Simulation summary

Crystal; Space group; Case; Theory; Remark; Result
Ga2MgH2F6; P-3m1; -; r2SCAN+rVV10; -; "F 2p orbital occupancy per atom 5.7; band center ε_2p − E_VBM of occupied F states -2.06 eV"
AlZn2Pd4La; R-3m; -; r2SCAN meta-GGA; -; "average partial charge on lanthanum by Bader partitioning 1.54 e; average partial charge on palladium by Bader partitioning -1.01 e; average partial charge on zinc by Bader partitioning 0.31 e; average partial charge on aluminum by Bader partitioning 1.86 e"
C49 ZrSi2(010) on orthorhombic PbZrO3(001); -; -; r2SCAN+rVV10; -; "shortest interatomic distance across the interface 2.20 Å; dipole potential step across the interface 1.36 eV"
tellurobismuthite (Bi2Te3); -; [11-20] axis strained uniaxially by +1.5%; rev-vdW-DF2; -; lowest zone-center optical phonon frequency (negative if imaginary) 40.69 1/cm
La2O2Te; P-3m1; -; HSE06 hybrid DFT; -; lowest zone-center optical phonon frequency (negative if imaginary) 100.5 1/cm
Na8GeAs4; Fd-3m; Ge_i; r2SCAN with HSE06 band edges; -; "ε(2+/+) − Ev 0.62 eV; Ec − ε(2+/+) 0.08 eV; ε(+/0) − Ev 0.63 eV; Ec − ε(+/0) 0.08 eV"
La4Pd2Zn2BC; I4/mmm; -; PET-MAD-S 1.6 (machine-learned potential); without LO-TO splitting; highest optical phonon frequency at Γ 757 1/cm
AcNO5H2; P21; -; r2SCAN+rVV10; -; theoretical minimum direct band gap with spin-orbit coupling 3.78 eV